Computed values

We ran r2SCAN on FeSi (P21/c) and found that its unit cell volume (Z = 4) is 86.54 Å³.
When In2Al4PAs5 (P3m1) is calculated with PET-OMat-S (machine-learned potential), the unit cell volume (Z = 1) is 240.0 Å³.
We ran r2SCAN on Pt2SrGeSi (I4mm) and found that its unit cell volume (Z = 2) is 192.6 Å³.
When Au3SbSeTe3 (R3m) is calculated with r²SCAN+D3(BJ), the unit-cell volume (hexagonal axes) is 619.9 Å³, the number of atoms in the cell is 24 and the volume per atom is 25.83 Å³.